Simulation summary

| compound | space group | case | theory | remark | theoretical band gap [eV] |
|---|---|---|---|---|---|
| PuHoNa2Te4 | P2/m | - | DFT-HSE06 | 4f levels left out | 1.76 |
| Ca8P5Br | I-4 | - | DFT-HSE06 | - | 2.45 |
| Ga7As3Sb4 | R3m | on the lattice of In7As3Sb4 | r2SCAN0+SOC | doubtful: the k-mesh, or the interpolation on it, may be too coarse | 0.38 |
| Ag2ZnSiO4 | Pc | - | DFT-HSE06 | - | 2.24 |
| RhAgS2 | P6_3/mmc | - | DFT-r2SCAN | - | 0.90 |
| antimony oxysulfide | C2/m | - | DFT-HSE06 | - | 1.91 |
| Al6PAs5(100) surface | C2 | slab thickness = 17.9 Å | HISS | - | 1.94 |
| NbIrCuAl | F-43m | on the lattice of NbCoCuAl | DFT-HSE06 | doubtful | 0.39 |